DFT results

When rhombohedral sodium metaborate [R-3c, No. 167] is calculated with r2SCAN, the compression modulus is 54 GPa. We ran r2SCAN+U on triclinic SrMn2(PO4)2 [P-1, No. 2] and found that its compression modulus is 84 GPa. We ran r2SCAN+rVV10 on monoclinic Sr-Rh-Bi compound SrRhBi [P2_1/c, No. 14] and found that its compression modulus is 55 GPa. When tetragonal Nb-Cu-Zn compound NbCuZn2 [P4/mmm, No. 123] is calculated with PBEsol, the compression modulus is 149 GPa. When La2FeRuSi4 [Amm2] is calculated with r2SCAN, the compression modulus is 110 GPa. We ran r2SCAN on CaRh2In2 [P4/mbm] and found that its compression modulus is 115 GPa. When Nb2PtPd3 [Pmm2] is calculated with PET-OMAD-S (machine-learned potential), the compression modulus is 212 GPa. We ran PET-OMat-S (machine-learned potential) on WCu7 [Fm-3m] and found that its compression modulus is 155 GPa. We ran r2SCAN+rVV10 on LaAuS2 [Pc] and found that its compression modulus is 37 GPa. We ran r2SCAN+rVV10 on Al2SnCl8 [C2/c] and found that its compression modulus is 12 GPa. We ran r2SCAN on orthorhombic magnesium nickel silicide MgNiSi [Pnma, No. 62] and found that its compression modulus is 118 GPa. We ran PET-OMat-S (machine-learned potential) on orthorhombic Mn3Fe6SiGe2 [Immm, No. 71] and found that its compression modulus is 254 GPa. When orthorhombic Ca-Ni-Ga compound Ca3Ni2Ga3 [Cmcm, No. 63] is calculated with r2SCAN, the compression modulus is 57 GPa. When hexagonal Ti-Fe-Pd-Al compound Ti3FePd2Al3 [P-62m, No. 189] is calculated with r2SCAN, the compression modulus is 141 GPa. When hexagonal Y-Ni-Pt compound YNi3Pt2 [P6/mmm, No. 191] is calculated with r2SCAN, the compression modulus is 175 GPa. We ran r2SCAN on Li3Al(BO3)2 [P-1] and found that its compression modulus is 74 GPa.